When NaIF2 (P6_3/mmc) is calculated with DFT (LDA), the cell volume (Z = 2) is 152.3 Å³. When Tm2(CN2)3 (C2/m) is calculated with r2SCAN+rVV10, the cell volume V (22 atoms) is 264.0 Å³. When B5PAs3Sb (R3m) is calculated with DFT (r2SCAN), the unit cell volume (hexagonal axes) is 424.4 Å³ and the number of formula units Z is 3. We ran optB86b-vdW on Nb3WTe7Se (R3m) and found that its volume of the unit cell (hexagonal axes, Z = 3) is 919.4 Å³. We ran r2SCAN-L on Ag2InSnSb2 (Cm) and found that its volume of the conventional unit cell is 291.5 Å³, its number of atoms in the cell is 12 and its volume per atom is 24.29 Å³. When Ta2Al (P63/mmc) is calculated with DFT (r2SCAN), the unit cell volume is 102.1 Å³ and the number of atoms in the cell is 6. When ScTaO4 (P-4m2) is calculated with DFT-PBEsol, the unit cell volume is 62.29 Å³ and the number of atoms in the cell is 6. We ran DFT (LDA) on LuCoGe3 (I4mm) and found that its unit-cell volume (10 atoms) is 163.8 Å³. When cubic CsGeCl3 is calculated with DFT (LDA), the unit cell volume (Z = 1) is 134.9 Å³ and the volume per atom is 26.97 Å³. We ran PET-OMat-S (machine-learned potential) on HfC (P6_3/mmc) and found that its cell volume is 59.51 Å³ and its number of formula units Z is 2. When Ca4Cd3HgGe4 (I-42m) is calculated with DFT-PBEsol, the volume of the unit cell is 553.3 Å³ and the number of formula units Z is 2. When Pb3SnCd2Te6 (P3m1) is calculated with hybrid DFT (HSE06), the unit-cell volume (12 atoms) is 382.0 Å³. When Ga2AlP2As (P3m1) is calculated with DFT-PBEsol, the unit cell volume is 126.2 Å³ and the number of atoms in the cell is 6. When Cd2ZnSe2Te (P3m1) is calculated with DFT (LDA), the cell volume V is 162.2 Å³ and the number of atoms in the cell is 6. We ran DFT-PBE on La2IrSi2 (Fdd2) and found that its unit-cell volume is 880.0 Å³ and its number of atoms in the cell is 40. We ran DFT (r2SCAN) on NaNb2O5 (Cmmm) and found that its unit cell volume is 195.4 Å³ and its number of formula units Z is 2. We ran GFN1-xTB (tight binding) on TiWSSe3 (P3m1) (remark: doubtful: it relaxed to a cell whose proportions differ from the given one's by over 8%) and found that its cell volume is 109.6 Å³ and its number of atoms in the cell is 6. When ScNbIr2Bi2 (Pmn2_1) is calculated with DFT (r2SCAN), the cell volume V (12 atoms) is 258.8 Å³ and the volume per atom is 21.57 Å³. We ran DFT-PBEsol on Hf2PtNi (P2_1/m) and found that its cell volume V (8 atoms) is 136.0 Å³. When ZrRh3Ge2 (P63/mmc) is calculated with DFT (r2SCAN), the unit cell volume is 183.5 Å³, the number of atoms in the cell is 12 and the volume per atom is 15.29 Å³. We ran PET-OMAD-S (machine-learned potential) on HfTiW2As4 (Cm) and found that its cell volume V is 544.5 Å³ and its number of atoms in the cell is 32. When CH3Cl (P2_1/c) is calculated with PET-OMat-S+D3(BJ) (machine-learned potential), the unit-cell volume (Z = 4) is 256.9 Å³ and the volume per atom is 12.84 Å³. We ran SevenNet-0+D3(BJ) (machine-learned potential) on C2H6Cl5TaSe (Cmc2_1) and found that its conventional cell volume (60 atoms) is 1036 Å³ and its volume per atom is 17.27 Å³. When Fe7Al3 (P4/mmm) is calculated with DFT (r2SCAN), the volume of the conventional unit cell is 246.6 Å³, the number of atoms in the cell is 20 and the volume per atom is 12.33 Å³.